DFT results

r²SCAN, static, by perturbation theory predicts that In2Ag2GeS6 (Cc) has a max. static d_eff (all polarizations parallel) of 10.01 pm/V and a powder average of the second-order non-linear coefficient d at zero frequency of 7.87 pm/V.